Calculated properties

| compound | symmetry | system | method | remark | result |
|---|---|---|---|---|---|
| Y3Ge5 on Ga2AsSb(110) | - | - | r²SCAN | - | γ_int -0.23 J/m^2 |
| Ti3Nb2Mn5 | R-3m, #166 | - | r²SCAN | - | calculated density 6.70 g cm⁻³; E_coh 4.39 eV atom⁻¹; DOS at E_F 0.72 per eV per atom |
| Rb4US5 | I4/m, #87 | - | r2SCAN shifted to the HSE06 gap+SOC | - | ordinary index n_o at 589 nm (E ⊥ c) 2.12; n (E ∥ c, λ = 589 nm) 3.11 |
| MgCu2-type ZrFe2 | - | - | r2SCAN+DMFT at 600 K with a fixed double counting, paramagnetic | - | paramagnetic DMFT band gap 0.0 eV; highest DMFT-calculated instantaneous local moment along the quantization axis 1.99 μB; largest dynamically screened local magnetic moment along a single axis in the paramagnetic phase (DMFT) 0.83 μB |
| Y6AsP2Te3 | C2/m, #12 | - | r2SCAN+rVV10 | - | Y 4d projected DOS at the Fermi level (states/eV per Y atom) 0.63; As 4s projected DOS at the Fermi level (states/eV per As atom) 0.004; As 4p projected DOS at the Fermi level (states/eV per As atom) 0.078; P 3p projected DOS at the Fermi level (states/eV per P atom) 0.060; Te 5s projected DOS at the Fermi level (states/eV per Te atom) 0.004; Te 5p projected DOS at the Fermi level (states/eV per Te atom) 0.087 |
| Cu2Cr3TaS8 | Pmna | - | r²SCAN | - | average atomic basin volume of copper from Bader analysis 13.5 Å^3; average atomic basin volume of chromium from Bader analysis 9.7 Å^3; average atomic basin volume of tantalum from Bader analysis 11.9 Å^3; average atomic basin volume of sulfur from Bader analysis 22.2 Å^3 |
| NH4BeF3 | P21/c, #14 | - | r2SCAN and r2SCAN+rVV10 | has imaginary modes | static dielectric constant 5.2 |
| Pt5Pb3 | Cmmm, #65 | using the Rh5Pb3 cell parameters | DFT-LDA | - | near-Fermi-level density of states (DOS, window half-width ≈ 0.2 eV) 0.662 states/eV per atom |
| Hf5Ge4 | Pnma, #62 | - | r²SCAN | - | Hf 5d projected DOS at the Fermi level (states/eV per Hf atom) 0.54; Ge 4s projected DOS at the Fermi level (states/eV per Ge atom) 0.008; Ge 4p projected DOS at the Fermi level (states/eV per Ge atom) 0.083 |
| LaMgSi | P4/nmm, #129 | - | r²SCAN | - | DOS at the Fermi level 0.28 per eV per atom |
| Pt4GeSi3 | Pm, #6 | - | r²SCAN | - | resistivity × MFP, worst axis 21.6 ×10⁻¹⁶ Ω m² |
| Pt2SeS | P-4m2, #115 | - | Boltzmann equation in r2SCAN | - | off-diagonal share of the lattice thermal conductivity at 300 K from r2SCAN Boltzmann transport 0.05 %; ratio of largest to smallest principal lattice thermal conductivity at 300 K from the phonon Boltzmann equation at the r²SCAN level 1.18; κ_lat along the lowest-conductivity axis (T = 300 K, BTE, r²SCAN) 43.54 W/(m K); mode-averaged phonon linewidth normalized by frequency at 300 K with the r2SCAN meta-GGA 0.3 %; Tr(κ_L)/3 at 300 K from DFT (r2SCAN) and the Boltzmann transport equation 48.88 W/(m K) |
| FeRh4ZnCd2 | P4/mmm | on the lattice of FeRh4ZnIn2 | HSE12 | - | computed band gap E_g 0.00 eV |
| TiAl3-type Pd3In | I4/mmm | - | r²SCAN | - | ħω_p 5.9 eV; r.m.s. band velocity at the Fermi level 0.79 ×10⁶ m/s; Allen–Dynes logarithmically averaged phonon energy 13 meV; root-mean-square phonon energy ħω_2 weighted by electron–phonon coupling 15 meV; electron-phonon coupling constant λ times mean square phonon energy 31 meV²; energy below which phonons contribute 50% of the EPC constant λ 14 meV |
| FePd5 | P-62m | - | r²SCAN | - | Fe 3d projected DOS at the Fermi level (states/eV per Fe atom) 0.46; Pd 4d projected DOS at the Fermi level (states/eV per Pd atom) 0.54 |
| Hf2PbC | P63/mmc, #194 | - | r²SCAN | - | calculated density 13.32 g cm⁻³; E_coh 6.51 eV atom⁻¹; DOS at E_F 0.36 per eV per atom |
| K2FeNp3O12 | C2/m, #12 | - | r²SCAN | - | energy offset ΔE to the next same-spin valence band 0.00 eV; ΔE to VB top of opposite spin 0.38 eV |
| Sr2CoIrO6 | P-1, #2 | - | r2SCAN+U | - | stiffness matrix element C45 -12.4 GPa; stiffness matrix element C46 1.9 GPa; stiffness matrix element C56 4.6 GPa |
| NaAg3ZrSe4 | P-43m | +2% biaxial strain in the (111) plane, other dimensions held | GGA-PBEsol | - | E_strain 4.928 meV atom⁻¹; mean in-plane normal stress in the tension-positive convention 1.413 GPa |
| mullite-type PbAlO(BO3) | - | - | r²SCAN | - | m_e* (DOS) 2.6 mₑ; effective density of states for electrons at T = 300 K 1.1e+20 cm^-3; energy of the next conduction band above the lowest one 0.29 eV; effective hole mass 1.3 mₑ; hole DOS effective mass 1.4 mₑ; valence-band effective DOS at 300 K 4.1e+19 cm^-3 |
| InGaSe3 | C2/m | - | HSE | - | computed band gap E_g 1.42 eV |
| Na2OsO4 | P-62m, #189 | - | r2SCAN+SOC | The undoped crystal's own electrons and holes change the coefficient by 10 μV/K or more up to 10¹⁹ per cm³ at 600 K and up to 10²⁰ at 900 K, and the second set's often at heavier doping and lower temperature too. Those values hang on the gap, and on giving electrons and holes the same relaxation time. r2SCAN usually makes a gap too narrow. HSE06 gives these bands a gap of 1.79 eV | intrinsic Seebeck coefficient along the a axis at 300 K 244 μV/K; intrinsic Seebeck coefficient along the c axis at 300 K 927 μV/K; intrinsic Seebeck coefficient along the c axis at 600 K 532 μV/K; intrinsic Seebeck coefficient along the c axis at 900 K 396 μV/K |
| C9H7Mo2N7O6 | P-1 | - | HSE | - | computed band gap E_g 3.00 eV |
| IrGeP | Pmn21 | - | HSE06+SOC | - | intrinsic Seebeck coefficient along the c axis at 300 K 773 μV/K; intrinsic Seebeck coefficient along the c axis at 600 K 498 μV/K; intrinsic Seebeck coefficient along the c axis at 900 K 422 μV/K |